Ni₅Gd in P6/mmm, 155Gd Mössbauer parameters by r²SCAN → isomer shift δ at the Gd site referred to a source embedded in SmPd₃ 0.26 mm/s, nuclear quadrupole coupling constant of gadolinium 5.31 mm/s, Vzz(Gd) 12.1 ×10²¹ V/m², ηQ(Gd) 0.00
GdAl in Cmcm, 155Gd Mössbauer spectrum by r²SCAN → isomer shift δ at the Gd site referred to a source embedded in SmPd₃ 0.30 mm/s, nuclear quadrupole coupling constant of gadolinium -3.96 mm/s, Vzz(Gd) -8.99 ×10²¹ V/m², ηQ(Gd) 0.92
Gd6UO12 in R-3, 155Gd Mössbauer spectrum by r²SCAN → isomer shift δ at the Gd site referred to a source embedded in SmPd₃ 0.53 mm/s, nuclear quadrupole coupling constant of gadolinium -9.16 mm/s, Vzz(Gd) -20.8 ×10²¹ V/m², ηQ(Gd) 0.36